DFT results

Within r2SCAN meta-GGA, cubic AsCs2F6Na (Fm-3m, no. 225) is found to have an E_above_hull of 52 meV atom⁻¹, a cohesive energy of 3.75 eV atom⁻¹ and a mass density of 4.55 g/cm3.
Within r2SCAN+U, the orthorhombic FeO3Tm (001) surface (Pnma, no. 62) (outermost layer O, subsurface 2 O and Tm) is found to have a Δz of surface O (positive away from the slab center) of -1.23 Å.
Co3RuGa4 (Pmmm) was studied in r2SCAN meta-GGA, where its largest spin magnetic moment in an atom-centered sphere equals 0.90 μB.
Y on Sr's site in SrZnF4 (I41/a) (in the growth that favours it most) was studied in r2SCAN with HSE06 band edges, where its defect formation energy E^f for a mid-gap Fermi level equals -1.13 eV.
monoclinic CsKSSe2Sn (C2/m, no. 12) was studied in r2SCAN+rVV10, where its E_above_hull equals 4 meV atom⁻¹, its cohesive energy equals 3.37 eV atom⁻¹, its mass density equals 3.81 g/cm3 and its formation enthalpy with spin-orbit coupling equals -1.094 eV atom⁻¹.
monoclinic Ga2Na2O3 (C2/m, no. 12) was studied in r2SCAN meta-GGA, where its band gap E_g neglecting spin-orbit coupling (r2SCAN) equals 2.91 eV.
Within HISS, rhombohedral CdScSe2 (R-3m, no. 166) is found to have a volume of 23 Å³ per atom.
Within r2SCAN meta-GGA, rhombohedral RbS2Sc (R-3m, no. 166) is found to have an rms vibrational amplitude of rubidium along a single axis at T = 0 K of 0.050 Å, an rms vibrational amplitude of scandium along a single axis at T = 0 K of 0.047 Å and an rms vibrational amplitude of sulfur along a single axis at T = 0 K of 0.051 Å.
tetragonal La4Sc (I4/m, no. 87) was studied in r2SCAN+SOC, where its mean density of states in a window of roughly ±0.2 eV centred on E_F equals 1.486 states/eV per atom.
Within r2SCAN meta-GGA, RuAuZn2 (P4/mmm) is found to have an interband contribution to ε_2 at 0.5 eV of 51, an interband contribution to ε_2 at 0.75 eV of 29, an interband contribution to ε_2 at 1 eV of 23, an interband contribution to ε_2 at 1.25 eV of 24, an interband contribution to ε_2 at 1.5 eV of 25 and an interband contribution to ε_2 at 2 eV of 20.
Within MACE-MPA-0+D3(BJ) (machine-learned potential), tetragonal ordered CdSn0.5Ge0.5P2 (I-4, no. 82) (+3.6% biaxial strain in the (100) plane) is found to have a wavenumber of the lowest-lying optical phonon at the Brillouin zone centre (negative if imaginary) of 51.16 cm-1.
Within r2SCAN+rVV10, a film of La2Hf2O7 (110) on CdF2 (110) is found to have an interfacial work of separation of 1.36 J/m2, a minimum interfacial distance of 2.11 Å and an interfacial dipole energy of 0.274 eV.